DFT results

orthorhombic SnS (100) on top of c-BN (111)B
functional: r2SCAN+rVV10 with HSE06 band edges
valence offset (film less substrate): 0.50 eV
conduction offset (film less substrate): -4.06 eV

Hf2Si/Si (100), with Ga segregation
functional: r2SCAN with HSE06 band edges
remark: this method failed its lab check
electron barrier: 0.37 eV
hole barrier: 0.75 eV

MoAs (molybdenum monoarsenide) (space group No. 187), -3% strain along [0001], no Poisson relaxation
functional: rSCAN
density of states within about 0.2 eV of the Fermi level: 0.456 states/eV per atom
mean Fermi velocity: 5.374 10⁵ m/s
energy relative to the unstrained cell: 20.54 meV/atom
uniaxial stress, positive in tension: -13.98 GPa

inverse spinel iron(II,III) oxide, 20 GPa
functional: r²SCAN
remark: doubtful: the run may have ended in a false, metastable or unconverged electronic or spin state
net moment: 2.0 μB per atom
experiment: Fe3O4 (magnetite, Fd-3m) at ambient pressure: saturation moment per atom = 0.586 μB (0 K)

GaTi4C3 MAX phase
functional: r²SCAN
interband ε2 (3 eV): 15
interband ε2 (5 eV): 12

(101)-oriented Al3Pt4Pr2 surface (space group No. 64)
functional: r²SCAN
work function: 4.0 eV

SmCsSiS4 (space group No. 19), Si_S center, under growth conditions most conducive to the defect, on the 4a site at (0.12, 0.07, 0.22)
functional: r2SCAN+rVV10 with HSE06 band edges
formation energy with Fermi level at valence band top (charge +2): -0.33 eV
formation energy with Fermi level at valence band top (charge +1): 1.08 eV
formation energy with Fermi level at valence band top (charge 0): 2.89 eV
formation energy with Fermi level at valence band top (charge -1): 5.54 eV
formation energy with Fermi level at valence band top (charge -2): 8.57 eV

Na3AuO2 (space group P42/mnm)
functional: r²SCAN
electrons per atom (filled shells, Au 5d): 9.4
band centre from the valence band top (filled shells, Au 5d): -3.24 eV
electrons per atom (filled shells, O 2p): 5.2
band centre from the valence band top (filled shells, O 2p): -2.02 eV

PuU2Na3N6 (space group No. 12)
functional: r²SCAN
energy above hull: 0.0 meV/atom
cohesive energy: 5.04 eV/atom
density: 8.07 g/cm³
formation energy with spin-orbit coupling: -1.244 eV/atom

YScFe10 (space group Pmmm)
functional: r²SCAN
resistivity times mean free path along worst axis: 15.5 ×10⁻¹⁶ Ω m²
spin polarisation of current: 60 %

Ir2TaHfSr (space group No. 119)
functional: r²SCAN
reflectance (450 nm): 40 %
reflectance (550 nm): 40 %
reflectance (633 nm): 45 %
reflectance (650 nm): 46 %

amorphous silicon-carbon-nitrogen (45 at.% Si, 25 at.% C and 30 at.% N, ρ = 2.381 g/cm³)
functional: r2SCAN+rVV10
remark: a learned potential made the glass; this method failed its lab check; its conductivities tend to be low
Allen-Feldman thermal conductivity (600 K): 1.34 W/(m K)

chalcopyrite SnCdSb2
functional: r2SCAN+rVV10
band centre from the Fermi level (filled shells, Sb 5s): -9.44 eV
electrons per atom (filled shells, Sb 5p): 3.8
band centre from the Fermi level (filled shells, Sb 5p): -2.56 eV

LiNpO6As (space group No. 2)
functional: r²SCAN
mean electron mass: 4.30 electron masses

LiNbO3-type zinc metatitanate (space group No. 161)
functional: r2SCANh
calculated band gap: 4.2 eV
experiment: ZnTiO3 (R-3): band gap = 3.1 eV

SnOsTaLi (space group No. 216)
functional: r2SCAN shifted to the HSE06 gap
direct absorption at 589 nm: 0.00 per μm
efficiency of an ideal solar cell 0.5 μm thick by direct absorption: 9.9 %